YZr2O5Cl [P21/c]
functional: r²SCAN+rVV10
unit cell volume (72 atoms): 969.8 Å³